Task: estimate the r²SCAN result for monoclinic AgCuO2 (C2/m).
Answer: field gradient Vzz (Ag) -13.2 ×10²¹ V/m², field gradient's asymmetry (Ag) 0.43, field gradient Vzz (Cu) -11.8 ×10²¹ V/m², field gradient's asymmetry (Cu) 0.23, quadrupole coupling size (Cu) 62.7 MHz and highest NQR line (Cu) 31.6 MHz

Task: estimate the r²SCAN result for hexagonal CoAuS2 (P6_3/mmc).
Answer: bulk over shear modulus 2.42, longitudinal sound speed 4.79 km/s, transverse sound speed 2.47 km/s, mean sound speed 2.77 km/s, Debye temperature 321 K and minimum lattice thermal conductivity 0.82 W/(m K)

Q: What does r²SCAN+rVV10 give for trigonal K2PdAs2Se6 (P-3)?
A: The energy above hull is 23 meV/atom, the cohesive energy is 3.19 eV/atom and the density is 4.57 g/cm³.

Task: estimate the r²SCAN result for monoclinic ordered Y3PSe0.5S1.5 (C2/m).
Answer: colour CIELAB (L*) 51, colour CIELAB (a*) 51, colour CIELAB (b*) 12 and colour CIELAB (C*) 52

Task: estimate the r²SCAN with spin–orbit coupling result for holes in Pt2Sc2O7 (Fd-3m).
Answer: Seebeck coefficient at 600 K (doping 1e+18 per cm³) 811 μV/K, Seebeck coefficient at 600 K (doping 1e+19 per cm³) 613 μV/K, Seebeck coefficient at 600 K (doping 1e+20 per cm³) 414 μV/K and Seebeck coefficient at 600 K (doping 1e+21 per cm³) 216 μV/K

Task: estimate the r²SCAN+rVV10 result for orthorhombic BaSrMgSb2 (Cmc2_1) (at 600 K).
Answer: frequency below which heat is carried in 100 nm grains (50%) 43 cm-1 and frequency below which heat is carried in 100 nm grains (90%) 92 cm-1

Q: What does r²SCAN with spin–orbit coupling give for orthorhombic Cu2ZnO3 (Pmmn)?
A: The orbital moments (spins along [1 −0.01 0], Cu) is 0.024 μB and the orbital moments (spins along [0.08 1 0], Cu) is 0.034 μB.

Q: What does r²SCAN with HSE06 band edges give for interstitial calcium in PbSb2O6-type calcium metaantimonate (P-31m) (in the growth that favours it most) (remark: further charges may be stable)?
A: The formation energy with Fermi level at valence band top (charge +2) is -3.58 eV.

Q: What does r²SCAN give for hexagonal LuGaO3 (P6_3cm) (at 300 K)?
A: The frequency below which heat is carried (50%) is 53 cm-1 and the frequency below which heat is carried (90%) is 130 cm-1.

Task: estimate the r²SCAN result for cubic Pd3VS4 (P-43m).
Answer: states at the Fermi level 1.27 per eV per atom

Task: estimate the r²SCAN+rVV10 result for Mn5Si3-type Ti5Si3 (10−10) covered by W (110).
Answer: work of separation 4.84 J/m², work of adhesion (at most twice the metal's surface energy) 4.84 J/m², contact angle 76 degrees and spacing 1.97 Å

Task: estimate the r²SCAN result for monoclinic K2Zn2Si8O19 (C2).
Answer: electron mass (at 4° from the normal to the ab plane) 0.61 m_e and electron mass (across that direction) 0.53 m_e

Task: estimate the r²SCAN result for tetragonal Sr2ScPt4Sn3 (P-4m2).
Answer: nearest neighbours (Pt–Sn) 2.64 Å, nearest neighbours (Sc–Pt) 2.73 Å and nearest neighbours (Sr–Sn) 3.47 Å

Q: What does r²SCAN+U give for triclinic Cr3(P2O7)2 (P-1)?
A: The other spins edge below the valence band top is 1.88 eV and the other spins edge above the conduction band bottom is 0.83 eV.

Q: What does r²SCAN give for orthorhombic Sr5Ga6 (Cmmm)?
A: The states at the Fermi level is 0.67 per eV per atom.

Q: What does optPBE-vdW give for a (111) slab of cubic Y3Al (Pm-3m) (10.9 Å film)?
A: The density of states within about 0.2 eV of the Fermi level is 1.437 states/eV per atom.

Q: What does r²SCAN give for tetragonal chromium orthoniobate (I4_1md)?
A: The largest atomic moment is 2.37 μB, the magnetisation is 0.00 T and the lead of parallel spins over the best other order is -3 meV per magnetic atom.

Task: estimate the r²SCAN result for La (Im-3m).
Answer: site moments (La) 0.34 μB

Q: What does r²SCAN give for Ce2PuTaN6 (P21/c)?
A: The site moments (Ce) is 0.11 μB and the site moments (Pu) is 2.76 μB.

Q: What does r²SCAN give for monoclinic ordered CaSe0.75S0.25 (P2/c)?
A: The r2SCAN gap without the coupling is 2.52 eV.

Q: What does r²SCAN give for tetragonal BaPd2Al2 (I4/mmm)?
A: The interband ε2 (0.5 eV) is 62, the interband ε2 (0.75 eV) is 43, the interband ε2 (1 eV) is 33, the interband ε2 (1.25 eV) is 33, the interband ε2 (1.5 eV) is 25 and the interband ε2 (2 eV) is 10.

Q: What does r²SCAN give for diaspore (aluminum oxide hydroxide)?
A: The electrons per atom (filled shells, Al 3p) is 0.7, the band centre from the valence band top (filled shells, Al 3p) is -3.84 eV, the electrons per atom (filled shells, O 2p) is 5.1, the band centre from the valence band top (filled shells, O 2p) is -2.93 eV, the electrons per atom (filled shells, H 1s) is 0.4 and the band centre from the valence band top (filled shells, H 1s) is -6.49 eV.

Task: estimate the HSE06 with spin–orbit coupling result for holes in tetragonal Cu2HgSnS4 (I-42m).
Answer: Seebeck coefficient at 300 K (doping 1e+18 per cm³) 498 μV/K, Seebeck coefficient at 300 K (doping 1e+19 per cm³) 309 μV/K, Seebeck coefficient at 300 K (doping 1e+20 per cm³) 168 μV/K and Seebeck coefficient at 300 K (doping 1e+21 per cm³) 59 μV/K

Task: estimate the r²SCAN+rVV10 shifted to the HSE06 gap result for orthorhombic CsGdZnTe2Se (Cmcm).
Answer: computed onset above band gap 0.16 eV, onset of direct absorption at 10 per μm 2.64 eV, direct absorption at 589 nm 0.034 per μm and efficiency of an ideal solar cell 0.5 μm thick by direct absorption 16.6 %

Q: What does r²SCAN give for tetragonal Sr2AgAl7 (P4mm)?
A: The electrons per atom (filled shells, Ag 4d) is 9.8, the band centre from the Fermi level (filled shells, Ag 4d) is -5.54 eV, the electrons per atom (filled shells, Al 3p) is 2.4 and the band centre from the Fermi level (filled shells, Al 3p) is -2.90 eV.

Q: What does r²SCAN+U+rVV10 give for Fr2KMoCl6 (Fm-3m)?
A: The energy above hull is 0.0 meV/atom, the density is 4.19 g/cm³ and the formation energy with spin-orbit coupling is -1.946 eV/atom.

Q: What does r²SCAN+rVV10 give for monoclinic C5H5BrCuN3O2 (P2_1/c)?
A: The energy above hull is 346 meV/atom, the cohesive energy is 4.62 eV/atom and the density is 2.51 g/cm³.

Task: estimate the r²SCAN result for orthorhombic HfTiB3 (Cmcm).
Answer: nearest neighbours (B–B) 1.80 Å, nearest neighbours (Ti–B) 2.38 Å and nearest neighbours (Hf–B) 2.48 Å

Q: What does r²SCAN+U give for triclinic LiTl4Ni4O12 (P1)?
A: The nearest neighbours (Li–O) is 1.78 Å, the nearest neighbours (Ni–O) is 1.89 Å and the nearest neighbours (Tl–O) is 2.19 Å.

Q: What does r²SCAN+rVV10 shifted to the HSE06 gap give for trigonal MgCdMnTe3 (P3m1)?
A: The computed onset above band gap is 0.07 eV, the onset of direct absorption at 10 per μm is 3.06 eV, the direct absorption at 589 nm is 0.00 per μm and the efficiency of an ideal solar cell 0.5 μm thick by direct absorption is 11.4 %.

Q: What does r²SCAN give for β-Y2NCl3?
A: The electrons per atom (filled shells, Y 4d) is 1.5, the band centre from the valence band top (filled shells, Y 4d) is -2.69 eV, the electrons per atom (filled shells, N 2p) is 4.2, the band centre from the valence band top (filled shells, N 2p) is -1.01 eV, the electrons per atom (filled shells, Cl 3p) is 5.4 and the band centre from the valence band top (filled shells, Cl 3p) is -3.36 eV.

Q: What does r²SCAN give for monoclinic BaGa2Ge2O8 (C2/c)?
A: The elastic constant (C46) is -2.2 GPa.